DFT results

compound, space group, system, method, remark, result
trigonal CdAg₂S₂, "P3̄m1, no. 164", -, vdW-DF-C09, without LO-TO splitting, highest zone-center phonon 264 cm-1
hexagonal V₄C₂N, "P6₃/mmc, no. 194", -, DFT (r2SCAN), -, volume 9.6 Å³/atom
cubic LiMgGe, "F4̄3m, no. 216", "wavelength: 300, thickness: 10", "PBEsol, for the best-conducting or the mean polarisation", -, energy of the lowest plasmon for the best-conducting or the mean polarisation 2.05 eV
half-Heusler HfIrSb, -, temperature: 300, DFT (r2SCAN), -, share of the heat-carrying phonons' scattering that is by four-phonon collisions at 300 K by the Boltzmann equation in r2SCAN 7 %; free path beyond which half of the heat is carried at 300 K by the Boltzmann equation in r2SCAN 55.0 nm